Computed values

lanthanum(III) phosphate (P6_222) / r²SCAN / fractional contribution of intermode tunnelling to κ_ph at T = 300 K from the phonon Boltzmann equation in r2SCAN 6 % / ratio of the largest to the smallest principal lattice thermal conductivity at 300 K calculated with r2SCAN 1.7 / r2SCAN phonon thermal conductivity κ_ph in the direction of poorest heat conduction at 300 K 3.35 W/(m·K) / mode-averaged phonon linewidth normalized by frequency at 300 K with the r2SCAN meta-GGA 1.7 % / r2SCAN-BTE phonon thermal conductivity at 300 K, maximised over all directions 5.79 W/(m·K) / cutoff MFP giving half of the total lattice thermal conductivity at 300 K by the BTE with the r2SCAN meta-GGA 27.3 nm